Calculated properties

Task: estimate the hybrid DFT (HSE06) result for Sr3Sc2O5Br2 (space group I4/mmm).
Answer: computed smallest direct gap 6.01 eV and computed band gap in the presence of spin-orbit coupling 5.80 eV

Task: estimate the HSE12s result for LaFeCoP2 (space group I-4m2, tetragonal).
Answer: computed energy band gap 0.0 eV

Q: What does DFT (r2SCAN) give for Ti6NiTe2 (space group P-62m, hexagonal)?
A: The hyperbolic bandwidth is 0.01 eV and the interband ε2 averaged over 800–2500 nm is 42.

Task: estimate the r²SCAN+rVV10 with HSE06 band edges result for the ZrS2/GeS vdW heterojunction.
Answer: ΔEc (ZrS2 relative to GeS) -1.65 eV

Q: What does r²SCAN+rVV10 give for NiBi2 (space group Pnma, orthorhombic)?
A: The CIELAB lightness L* is 82, the CIE a* is 1, the CIELAB b* is 2 and the metric chroma C*ab is 2.

Q: What does r²SCAN+rVV10 give for the (201) face of Y3Se4 (space group C2/m, monoclinic) (top layer Se, then Y)?
A: The γ_surf is 0.7 J/m².

Q: What does r²SCAN+rVV10 give for CuAu2GeTe4 (space group I-4, tetragonal)?
A: The D(EF) with spin-orbit interaction is 0.45 per eV per atom.

Q: What does r²SCAN+rVV10, against HSE06's band edges give for P_i in Cu2MgSnTe4 (space group I-42m, tetragonal)?
A: The donor level below the CBM is 0.44 eV, the defect acceptor level above the valence band edge is 0.50 eV and the energy separation between the deepest defect level and the nearest band edge is 0.44 eV.

Task: estimate the r²SCAN+rVV10 with HSE06 band edges result for Fd-3m Si(110) on P21/m Bi2In4S9(100).
Answer: ΔEv (Si relative to Bi2In4S9) 2.01 eV

Q: What does r²SCAN+rVV10 give for NaTl2SbS4 (space group Pmn2_1, orthorhombic)?
A: The heat of formation is -0.5 eV/atom.

Q: What does hybrid DFT (HSE06) give for H on O's site in amorphous ZrSiO4 (mean over sites) (remark: this method failed its lab check; a learned potential made the glass; the carrier often lies away from the defect)?
A: The donor level (0/+) above Ev is 4.71 eV, the donor level (0/+) below Ec is 0.86 eV, the transition level (−/+) above Ev is 4.62 eV and the transition level (−/+) below Ec is 0.94 eV.

Q: What does revTPSS give for Na2ZnSnSe4 (space group I-42m, tetragonal) (P = 2 GPa)?
A: The computed energy band gap is 1.5 eV.

Task: estimate the hybrid DFT (HSE06) result for C6H4CdN6O8Pb2 (space group C2/c, monoclinic).
Answer: computed energy band gap 5.1 eV

Task: estimate the DFT (r2SCAN) result for RhAl6Si2 (space group P-62m, hexagonal).
Answer: partial DOS of Rh 4d states at EF per eV and Rh atom 0.11, partial DOS of Al 3p states at EF per eV and Al atom 0.11 and partial DOS of Si 3p states at EF per eV and Si atom 0.14

Task: estimate the r²SCAN+rVV10 result for Sr2In2Bi2As (space group C2/m, monoclinic).
Answer: K0 37 GPa

Task: estimate the DFT (r2SCAN) result for neutral Vac_Ru in ReB2-type ruthenium diboride (Ru-rich).
Answer: energy of formation with atoms fixed at their unrelaxed positions 4.03 eV and total moment difference (final − initial) 0.0 Bohr magnetons